r²SCAN with HSE06 band edges run on Ruddlesden-Popper Sr₂TiO₄, Ti self-interstitial, in the growth that favours it most (remark: further charges may be stable) finished: formation energy E_f of the defect with charge +4 for a Fermi level at the top of the valence band = -10.79 eV, formation energy E_f of the defect with charge +3 for a Fermi level at the top of the valence band = -7.33 eV
r²SCAN with HSE06's shift run on non-crystalline Al₀.₆₁Si₀.₃₉O₁.₁₉₁N₀.₃₃₆ (remark: a learned potential made the glass) finished: calculated Tauc gap energy E_T = 5.325 eV, refractive index n at λ = 633 nm = 1.710
HSE run on YPSe2S2 in P-1 finished: calculated smallest direct gap = 2.51 eV, calculated band-gap energy (incl. SOC) = 2.43 eV
r²SCAN run on Zr2Al3 in Fdd2, (120) surface finished: specific surface energy = 1.83 J m⁻²